[PET-OMat-S (machine-learned potential)] triclinic ordered HfPtZn0.5Cd0.5 (P-1): conventional cell volume = 109.1 Å³, number of atoms in the cell = 6, volume per atom = 18.18 Å³
[r2SCAN+rVV10] hexagonal TiMo2TaSe8 (P-6m2): conventional cell volume = 258.6 Å³, number of formula units Z = 1, volume per atom = 21.55 Å³
[r²SCAN] orthorhombic Na2CuH3 (Cmce): conventional cell volume = 569.8 Å³, number of atoms in the cell = 48
[r2SCANh] aragonite (calcium carbonate): conventional cell volume (Z = 4) = 223.2 Å³
[r2SCAN+rVV10] tetragonal Cs2RbHgH4F (I4/mcm): conventional cell volume = 790.6 Å³, number of atoms in the cell = 36, volume per atom = 21.96 Å³
[PBE0] tetragonal Cu3BeO4 (P42/mmc): conventional cell volume (16 atoms) = 155.8 Å³
[SevenNet-l3i5 (machine-learned potential)] cubic MgRuIrGe (F-43m): conventional cell volume (Z = 4) = 229.2 Å³, volume per atom = 14.33 Å³
[PBEsol] CoGe2 (Fm-3m): conventional cell volume (Z = 4) = 174.5 Å³
[PET-OMAD-S (machine-learned potential)] orthorhombic AuCu2GaS4 (Ama2): conventional cell volume = 596.6 Å³, number of formula units Z = 4
[r²SCAN] c-zirconium(IV) nitride: conventional cell volume (Z = 4) = 311.1 Å³
[r²SCAN] LaCuAl4Ge2 (R-3m): conventional cell volume (hexagonal axes) = 475.2 Å³, number of atoms in the cell = 24
[rVV10] orthorhombic FeGeOSe (Pca21) (remark: not the ground state): conventional cell volume (Z = 4) = 295.6 Å³, volume per atom = 18.48 Å³
[rigid-ion Morse (force field)] tetragonal SrSc2TiO6 (P4/mmm): conventional cell volume (Z = 1) = 132.5 Å³
[r²SCAN] LiAl2AsS2 (Cmc21): conventional cell volume (Z = 4) = 503.0 Å³, volume per atom = 20.96 Å³
[TM] tetragonal RbNa2H2F (I4/mmm): conventional cell volume = 211.3 Å³, number of atoms in the cell = 12
[r²SCAN] NbAg4Zn5 (P4/mmm): conventional cell volume (Z = 1) = 156.0 Å³
[MACE-MPA-0 (machine-learned potential)] Pt3Fe (C2/m): conventional cell volume = 119.8 Å³, number of atoms in the cell = 8
[PBEsol] monoclinic Sc3Ga4AlAs8 (Pm): conventional cell volume = 396.5 Å³, number of atoms in the cell = 16
[SevenNet-0 (machine-learned potential)] rhombohedral Hf2Ti2NbN5 (R3m): conventional cell volume (hexagonal axes, 30 atoms) = 322.6 Å³
[PBEsol] orthorhombic MoAl (Pmma): conventional cell volume = 59.84 Å³, number of formula units Z = 2
[B3LYP] orthorhombic strontium hydroxide (Pnma): conventional cell volume = 248.2 Å³, number of atoms in the cell = 20, volume per atom = 12.41 Å³
[PBE] rutile germanium oxide: conventional cell volume (6 atoms) = 58.56 Å³, volume per atom = 9.761 Å³
[r2SCAN+D3(BJ)] trigonal In4Ga4Se7Te (P3m1): conventional cell volume = 443.3 Å³, number of formula units Z = 1, volume per atom = 27.71 Å³
[WC] cubic CaCo2O4 (Fd-3m): conventional cell volume = 595.0 Å³, number of atoms in the cell = 56